Calculations on Mg$_{3}$CdO$_{4}$ (#221) with GGA-PBEsol yield a unit cell volume of 84.92 Å³ and a number of formula units Z of 1. Calculations on MgZn2-type YbCd$_{2}$ with MACE-MPA-0 (machine-learned potential) yield a unit-cell volume (12 atoms) of 308.3 Å³. Calculations on La$_{2}$GeSe (#59) with r2SCAN+rVV10 yield a volume of the unit cell (Z = 2) of 237.1 Å³. Calculations on D0a TaNi$_{3}$ with MACE-MPA-0 (machine-learned potential) yield a unit cell volume of 98.92 Å³ and a number of atoms in the cell of 8. Calculations on TiTa$_{3}$Nb$_{3}$ (#11) with r²SCAN yield a volume of the conventional unit cell of 250.5 Å³ and a number of formula units Z of 2. With PET-OMat-S (machine-learned potential), we obtain for Cr$_{3}$TaNb$_{2}$C$_{6}$ (#174) a cell volume (12 atoms) of 130.9 Å³ and a volume per atom of 10.90 Å³. With r²SCAN, we obtain for NiAl$_{5}$ (#123) a cell volume V (Z = 1) of 87.26 Å³. Calculations on Ba$_{7}$MnNb$_{4}$V$_{4}$O$_{24}$ (#5) with HSE yield a cell volume V of 1046 Å³ and a number of formula units Z of 2. With r2SCAN+U, we obtain for Rb$_{4}$NiF$_{6}$ (#167) a volume of the unit cell (hexagonal axes) of 1238 Å³ and a number of atoms in the cell of 66. With rVV10, we obtain for InSb2Se (R3m) a cell volume V (hexagonal axes) of 363.2 Å³ and a number of formula units Z of 3. With BLYP, we obtain for Ti$_{2}$MoP$_{2}$ (#127) a conventional cell volume of 150.4 Å³ and a number of formula units Z of 2. With r²SCAN, we obtain for NiAl$_{2}$Si$_{2}$ (#71) a unit cell volume (Z = 2) of 153.9 Å³. Calculations on NaLiSe (F-43m) with PET-OMAD-S+D3(BJ) (machine-learned potential) yield a volume of the conventional unit cell (12 atoms) of 250.4 Å³. With PET-OMAD-S (machine-learned potential), we obtain for Sc$_{2}$ZnSnN$_{4}$ (#6) a cell volume V of 110.2 Å³ and a number of formula units Z of 1. With r2SCAN+rVV10, we obtain for KAs4O6I (P6/mmm) a volume of the unit cell (Z = 1) of 217.3 Å³ and a volume per atom of 18.11 Å³. Calculations on WMoCSi (P3m1) with r²SCAN yield a unit cell volume (4 atoms) of 50.22 Å³.